Simulation summary

compound  space group  case  functional  remark  result
K$_3$Pb$_2$NpTe$_6$  #12  -  r2SCAN+rVV10  -  elastic constant C$_{44}$ 19.7 GPa; elastic constant C$_{55}$ 19.5 GPa; elastic constant C$_{66}$ 14.9 GPa; elastic constant C$_{15}$ -9.1 GPa; elastic constant C$_{25}$ 9.7 GPa; elastic constant C$_{35}$ 0.4 GPa
Mg2Co2In  P4/mbm  -  r2SCAN meta-GGA  -  calculated minimum direct band gap 0.32 eV
MnAs$_3$  #62  -  r2SCAN meta-GGA  -  nearest-neighbour As–As distance 2.44 Å; d$_{NN}$(Mn–As) 2.54 Å
larnite (dicalcium silicate)  -  hole carriers  r2SCAN + SOC  The holes are so heavy that they may hop rather than move in bands, which the calculation assumes  Seebeck coefficient S at T = 300 K and doping concentration 1e+18 cm⁻³ 780 μV K⁻¹; Seebeck coefficient S at T = 300 K and doping concentration 1e+19 cm⁻³ 582 μV K⁻¹; Seebeck coefficient S at T = 300 K and doping concentration 1e+20 cm⁻³ 384 μV K⁻¹; Seebeck coefficient S at T = 300 K and doping concentration 1e+21 cm⁻³ 190 μV K⁻¹
Sc$_4$Si$_2$C  #12  -  r2SCAN meta-GGA  -  magnetic moment on the carbon atom -0.05 μ_B
Nb$_3$Te$_3$S  #176  random solid solution  r2SCAN+rVV10  -  average Nb–Te bond length 2.84 Å; average Nb–S bond length 2.63 Å
Tb$_4$Co$_2$C$_3$  #10  -  r2SCAN meta-GGA  -  number of 5d electrons per terbium atom in filled states 2.0; number of 3d electrons per cobalt atom in filled states 7.7; centre of gravity of the occupied Co 3d states with respect to the Fermi energy -2.31 eV; number of 2p electrons per carbon atom in filled states 3.4; centre of gravity of the occupied C 2p states with respect to the Fermi energy -2.79 eV
ZnAl$_2$Te$_2$Se$_2$  #1  -  r2SCAN+rVV10  -  elastic constant C$_{24}$ -8.1 GPa; elastic constant C$_{25}$ 0.7 GPa; elastic constant C$_{26}$ 0.7 GPa; elastic constant C$_{34}$ -7.3 GPa; elastic constant C$_{35}$ -0.8 GPa; elastic constant C$_{36}$ 0.0 GPa
Ga$_3$AlSb$_4$  #215  -  r2SCAN meta-GGA  without LO-TO splitting  highest phonon wavenumber at q = 0 (without LO–TO splitting) 317 cm^-1
Zn5Te4S  Imm2  holes  r2SCAN + SOC  -  max. power factor/τ (T = 300 K) 5.4 ×10¹⁰ W/(m K² s); max. power factor/τ (T = 600 K) 11 ×10¹⁰ W/(m K² s); max. power factor/τ (T = 900 K) 19 ×10¹⁰ W/(m K² s)
Sr$_2$TiO$_3$F$_2$  #129  Al on the Ti site ($\mathrm{Al_{Ti}}$)  r2SCAN with HSE06 band edges  further charges may be stable  zero-phonon line for electron capture in charge state 0 2.93 eV; E$_{rel}$ (e⁻ capture at q = 0) 1.28 eV; mean phonon energy E$_{ph}$ for capture of an electron by the 0 charge state 53 meV; lower bound on the HR factor for electron capture at charge 0 24.0; classical barrier height E$_b$ for radiationless electron capture at defect charge 0 0.53 eV; photoluminescence peak energy for radiative recombination of a conduction-band electron with the defect in charge state 0 1.65 eV
CaPt$_5$P  #123  -  r2SCAN meta-GGA  -  bulk elastic modulus 188 GPa
MoIn$_{31}$Sn$_{16}$SbTe$_{15}$  #1  -  r2SCAN+rVV10  -  volumetric mass density 5.53 g cm⁻³; energy relative to the most stable decomposition products 69 meV per atom; E$_{coh}$ per atom 3.02 eV/atom; N(E$_F$) 0.00 per eV per atom
monoclinic hafnia  -  complex of an interstitial F atom and C on the O site ($\mathrm{F_{i}}$–$\mathrm{C_{O}}$)  r2SCAN meta-GGA  C_O–F_i(+4) can rearrange into a lower defect; C_O–F_i(+3) can rearrange into a lower defect; C_O–F_i can rearrange into a lower defect  (4+/3+) level relative to the valence band maximum 1.08 eV
La4Ni3Ga  Pmm2  -  r2SCAN meta-GGA  -  number of 5d electrons per lanthanum atom in filled states 2.3; centre of gravity of the occupied La 5d states with respect to the Fermi energy -1.83 eV; number of 4f electrons per lanthanum atom in filled states 0.2; centre of gravity of the occupied La 4f states with respect to the Fermi energy -1.41 eV; number of 3d electrons per nickel atom in filled states 8.9; centre of gravity of the occupied Ni 3d states with respect to the Fermi energy -1.78 eV
BaCaMnTe3  Cmcm  -  r2SCAN + SOC  -  MAE density 0.097 MJ/m³; magneto-crystalline anisotropy energy E$_{MCA}$ 0.12 meV per magnetic atom
double perovskite calcium magnesium tungstate  -  W vacancy ($\mathrm{V_{W}}$)  r2SCAN with HSE06 band edges  further charges may be stable  unpaired-electron count n$_{unp}$ at a net charge of +4 2; unpaired-electron count n$_{unp}$ at a net charge of +3 1; unpaired-electron count n$_{unp}$ at a net charge of +2 0.00; unpaired-electron count n$_{unp}$ at a net charge of 0 0.00; unpaired-electron count n$_{unp}$ at a net charge of -2 0.00
SrTiN$_2$  #129  -  perturbation theory (r2SCAN)  -  electronic contribution to the dielectric constant as entered in AMSET 7.3
Ba2CaCu3O6  P4/mmm  -  r2SCAN meta-GGA  -  net spin moment 0.00 μB per atom
Ba$_2$Pb(AsO$_4$)$_2$  #166  -  r2SCAN meta-GGA  -  As-site V$_{zz}$ -2.71 ×10²¹ V/m²; arsenic electric field gradient (EFG) asymmetry parameter 0.00; unsigned quadrupole coupling constant (QCC) of As 20.4 MHz; highest ν$_{NQR}$(As) 10.2 MHz
K$_4$Fe$_2$O$_5$  #14  -  r2SCAN+U  -  volume per atom 16.7 Å³ per atom
Mg$_2$Pd$_9$Sb  #123  -  r2SCAN meta-GGA  -  number of 4d electrons per palladium atom in filled states 9.4; centre of gravity of the occupied Pd 4d states with respect to the Fermi energy -2.60 eV; number of 5s electrons per antimony atom in filled states 1.6; centre of gravity of the occupied Sb 5s states with respect to the Fermi energy -9.61 eV; number of 5p electrons per antimony atom in filled states 3.0; centre of gravity of the occupied Sb 5p states with respect to the Fermi energy -4.87 eV
Heusler Fe$_2$TiSi  -  600 K  r2SCAN meta-GGA  -  lattice heat conductivity 39 W m⁻¹ K⁻¹; lattice thermal conductivity κ$_{pure}$ of isotopically pure material 43 W m⁻¹ K⁻¹; polycrystalline lattice thermal conductivity (100 nm grain size) 29 W m⁻¹ K⁻¹; lattice thermal diffusivity 11 mm²/s; C$_V$ 3.53 MJ/(m³ K); heat-capacity-weighted phonon–phonon linewidth in per cent of frequency 0.34
monoclinic CuAl(11$\bar{2}$) with a tetragonal NbAs(001) overlayer  -  -  r2SCAN+rVV10  -  closest atomic contact across the interface 2.45 Å
Y$_2$Ni$_4$AuGe$_3$  #115  -  r2SCAN meta-GGA  -  Re(ε) at 633 nm -3.3; imaginary part of the relative permittivity at 633 nm 18
Tl$_2$ZrF$_6$  #136  -  r2SCAN meta-GGA  -  energy above the hull (EAH) 44 meV per atom; E$_{coh}$ per atom 4.80 eV/atom; volumetric mass density 5.29 g cm⁻³; formation enthalpy with spin-orbit coupling -3.072 eV/atom
Sr$_5$Al$_5$Sb  #187  -  r2SCAN meta-GGA  -  plasma energy ħω_p 0.56 eV; square root of the mean-square Fermi velocity 2.45 ×10⁵ m/s; ρλ 419 ×10⁻¹⁶ Ω m²; min. plasma freq. 0.54 eV; Drude plasma energy (maximum over directions) 0.60 eV; ρλ product along the best axis 398 ×10⁻¹⁶ Ω m²
MnGeO$_4$  #65  -  r2SCAN+U  -  elastic constant C$_{44}$ 184 GPa; elastic constant C$_{55}$ 143 GPa; elastic constant C$_{66}$ 50.2 GPa
Ti$_{12}$IrIn$_3$  #123  -  r2SCAN meta-GGA  -  DOS(E$_F$) 0.76 per eV per atom
SrMg$_2$VF$_8$  #65  -  HSE06 hybrid DFT  -  calculated minimum direct band gap 3.81 eV
GaSb/In0.125Ga0.875As0.4375Sb0.5625 on GaSb(001)  -  -  HSE06 + SOC  -  CBO (In$_{0.125}$Ga$_{0.875}$As$_{0.4375}$Sb$_{0.5625}$ relative to GaSb) -0.438 eV; VBO (GaSb relative to In$_{0.125}$Ga$_{0.875}$As$_{0.4375}$Sb$_{0.5625}$) 0.0964 eV; calculated E$_g$(GaSb) 0.589 eV; calculated E$_g$(In$_{0.125}$Ga$_{0.875}$As$_{0.4375}$Sb$_{0.5625}$) 0.247 eV
Y3Mg3CuGa2  P-62m  -  r2SCAN meta-GGA  -  DOS(E$_F$) 0.40 per eV per atom